Simulation summary

We ran r²SCAN+D3(BJ) on AlAsSiS (P3m1) and found that its unit cell volume is 89.65 Å³, its number of atoms in the cell is 4 and its volume per atom is 22.41 Å³.